Within r²SCAN+rVV10, C12H8ClN3OS (space group P-1, triclinic) is found to have a quadrupole coupling size (S) of 36.8 MHz, a highest NQR line (S) of 18.9 MHz, a field gradient Vzz (Cl) of 34.8 ×10²¹ V/m², a field gradient's asymmetry (Cl) of 0.15, a quadrupole coupling size (Cl) of 68.8 MHz and a highest NQR line (Cl) of 34.5 MHz.

zinc tantalate (ZnTa2O6) (space group C2, monoclinic) (+1.2% biaxial strain in the (001) plane) was studied in HSE06+BSE, where its binding energy of the lowest direct exciton equals 0.881 eV, its energy of the lowest bright exciton equals 4.930 eV and its refractive index at 589 nm with excitons equals 2.167.